According to r²SCAN, SrGa$_{4}$Sn$_{4}$ (space group P4$_{2}$/nmc) has a n(Sn 5p) per atom summed over filled states of 2.4 and a normalized first moment of the occupied Sn 5p projected density of states about E$_{F}$ of -3.17 eV.

According to r2SCAN+rVV10, C20H14Cl6Hg3N4 (space group P-1) has a n(Hg 5d) per atom summed over filled states of 9.9, a Hg 5d-band center vs. VBM (occupied states) of -5.47 eV, a n(C 2p) per atom summed over filled states of 2.8, a C 2p-band center vs. VBM (occupied states) of -4.75 eV, a n(N 2p) per atom summed over filled states of 3.4 and a N 2p-band center vs. VBM (occupied states) of -4.32 eV.

According to r²SCAN, Nb$_{3}$Se$_{5}$ (space group P1) has a n(Nb 4d) per atom summed over filled states of 4.2, a normalized first moment of the occupied Nb 4d projected density of states about E$_{F}$ of -3.25 eV, a n(Se 4p) per atom summed over filled states of 4.3 and a normalized first moment of the occupied Se 4p projected density of states about E$_{F}$ of -4.03 eV.

At the r²SCAN level, La$_{3}$Pd$_{4}$Al$_{4}$ (space group Immm) shows a n(La 5d) per atom summed over filled states of 2.2, a normalized first moment of the occupied La 5d projected density of states about E$_{F}$ of -2.50 eV, a n(La 4f) per atom summed over filled states of 0.2, a normalized first moment of the occupied La 4f projected density of states about E$_{F}$ of -2.03 eV, a n(Pd 4d) per atom summed over filled states of 9.2 and a normalized first moment of the occupied Pd 4d projected density of states about E$_{F}$ of -3.62 eV.

According to r²SCAN, MgPd$_{5}$ (space group Cmmm) has a n(Pd 4d) per atom summed over filled states of 9.4 and a normalized first moment of the occupied Pd 4d projected density of states about E$_{F}$ of -2.51 eV.

According to r²SCAN, PaRu$_{3}$H (space group Pm-3m) has a n(H 1s) per atom summed over filled states of 1.0 and a normalized first moment of the occupied H 1s projected density of states about E$_{F}$ of -7.74 eV.

According to r2SCAN+rVV10, TlCl$_{2}$ (space group I4$_{1}$/a) has a n(Tl 6s) per atom summed over filled states of 1.5, a Tl 6s-band center vs. VBM (occupied states) of -3.61 eV, a n(Tl 6p) per atom summed over filled states of 1.0, a n(Cl 3p) per atom summed over filled states of 5.4 and a Cl 3p-band center vs. VBM (occupied states) of -1.65 eV.

At the r²SCAN level, YbCN$_{3}$H$_{3}$ (space group P6$_{3}$/m) shows a n(N 2p) per atom summed over filled states of 3.7, a normalized first moment of the occupied N 2p projected density of states about E$_{F}$ of -6.81 eV, a n(H 1s) per atom summed over filled states of 0.4 and a normalized first moment of the occupied H 1s projected density of states about E$_{F}$ of -9.31 eV.

At the r²SCAN level, Ti4Ta2In3N3 (space group C2/c) shows a n(Ti 3d) per atom summed over filled states of 2.8, a normalized first moment of the occupied Ti 3d projected density of states about E$_{F}$ of -2.60 eV, a n(Ta 5d) per atom summed over filled states of 3.7, a normalized first moment of the occupied Ta 5d projected density of states about E$_{F}$ of -3.29 eV, a n(In 5s) per atom summed over filled states of 1.1 and a normalized first moment of the occupied In 5s projected density of states about E$_{F}$ of -6.29 eV.

According to r2SCAN+rVV10, CHCl$_{3}$ (trichloromethane) (space group Pnma) has a n(C 2p) per atom summed over filled states of 2.9, a n(H 1s) per atom summed over filled states of 0.7, a H 1s-band center vs. VBM (occupied states) of -5.72 eV, a n(Cl 3p) per atom summed over filled states of 5.1 and a Cl 3p-band center vs. VBM (occupied states) of -1.77 eV.

At the r2SCAN+rVV10 level, Rb$_{2}$Co$_{3}$Se$_{4}$ (space group Fmmm) shows a n(Rb 4p) per atom summed over filled states of 6.0, a Rb 4p-band center vs. VBM (occupied states) of -11.40 eV, a n(Co 3d) per atom summed over filled states of 7.8, a Co 3d-band center vs. VBM (occupied states) of -1.32 eV, a n(Se 4p) per atom summed over filled states of 4.7 and a Se 4p-band center vs. VBM (occupied states) of -3.39 eV.

At the r²SCAN level, La$_{2}$TiAu$_{3}$Al$_{4}$ (space group P-4m2) shows a n(La 5d) per atom summed over filled states of 2.2, a normalized first moment of the occupied La 5d projected density of states about E$_{F}$ of -2.10 eV, a n(La 4f) per atom summed over filled states of 0.2, a normalized first moment of the occupied La 4f projected density of states about E$_{F}$ of -1.56 eV, a n(Ti 3d) per atom summed over filled states of 2.8 and a normalized first moment of the occupied Ti 3d projected density of states about E$_{F}$ of -0.98 eV.

At the r²SCAN level, TbHSe (space group P-6m2) shows a n(Tb 5d) per atom summed over filled states of 2.0, a n(H 1s) per atom summed over filled states of 1.2, a H 1s-band center vs. VBM (occupied states) of -3.23 eV, a n(Se 4p) per atom summed over filled states of 4.6 and a Se 4p-band center vs. VBM (occupied states) of -2.47 eV.

At the r²SCAN level, Ti$_{5}$MnRu$_{4}$ (space group P4/mmm) shows a n(Ti 3d) per atom summed over filled states of 2.8, a normalized first moment of the occupied Ti 3d projected density of states about E$_{F}$ of -2.43 eV, a n(Mn 3d) per atom summed over filled states of 5.9, a normalized first moment of the occupied Mn 3d projected density of states about E$_{F}$ of -1.78 eV, a n(Ru 4d) per atom summed over filled states of 7.4 and a normalized first moment of the occupied Ru 4d projected density of states about E$_{F}$ of -2.91 eV.

At the r²SCAN level, Hf$_{2}$MoGa (space group P4/mmm) shows a n(Hf 5d) per atom summed over filled states of 3.0, a normalized first moment of the occupied Hf 5d projected density of states about E$_{F}$ of -1.90 eV, a n(Mo 4d) per atom summed over filled states of 5.4, a normalized first moment of the occupied Mo 4d projected density of states about E$_{F}$ of -1.60 eV, a n(Ga 4s) per atom summed over filled states of 1.1 and a normalized first moment of the occupied Ga 4s projected density of states about E$_{F}$ of -6.79 eV.

At the r2SCAN+rVV10 level, ordered Cs$_{0.5}$Rb$_{0.375}$K$_{0.125}$Br (space group R-3m) shows a n(Cs 5p) per atom summed over filled states of 6.0, a Cs 5p-band center vs. VBM (occupied states) of -6.30 eV, a n(Rb 4p) per atom summed over filled states of 6.0, a Rb 4p-band center vs. VBM (occupied states) of -8.67 eV, a n(K 3p) per atom summed over filled states of 6.0 and a K 3p-band center vs. VBM (occupied states) of -11.53 eV.